Calculated properties

r2SCAN+rVV10 run on WFe2 (Fd-3m) finished: unit cell volume (24 atoms) = 303.7 Å³
r²SCAN run on Ti2MoSn (Fm-3m) finished: unit cell volume = 272.2 Å³, number of atoms in the cell = 16
SevenNet-l3i5 (machine-learned potential) run on YScCu2O4 (P-3m1) finished: conventional cell volume (Z = 1) = 115.3 Å³
r2SCAN+D3(BJ) run on MoSSe (Cm) finished: cell volume V = 230.5 Å³, number of atoms in the cell = 12, volume per atom = 19.21 Å³
r2SCAN+rVV10 run on C30H12F6N2O2S4 (P-1) finished: unit cell volume = 619.4 Å³, number of atoms in the cell = 56
r²SCAN run on Ru4NiCu3Al8 (Amm2) finished: unit cell volume (32 atoms) = 415.4 Å³
PBEsol run on MgLaPt (P4/nmm) finished: cell volume V = 137.5 Å³, number of formula units Z = 2
PET-OMAD-S (machine-learned potential) run on rock-salt yttrium(III) nitride finished: unit cell volume = 114.4 Å³, number of atoms in the cell = 8
r²SCAN run on Ca2LaCo4Ga2 (C2/m) finished: volume of the conventional unit cell (Z = 2) = 347.4 Å³
r2SCAN+U run on K6Ni5Mn6O23 (P1) finished: unit-cell volume = 509.6 Å³, number of formula units Z = 1
WC run on GaAlO3 (R32) finished: unit cell volume (hexagonal axes) = 279.3 Å³, number of formula units Z = 6
r²SCAN run on Y2Zr (I4/mmm) finished: unit-cell volume (Z = 2) = 178.9 Å³, volume per atom = 29.81 Å³